Simulation summary

compound  symmetry  theory  result
La2YIn3S6  C2/m  r2SCAN meta-GGA  unit-cell volume (Z = 2) 669.7 Å³
Ir2CuZn  P4mm  rev-vdW-DF2  unit-cell volume 54.02 Å³; number of atoms in the cell 4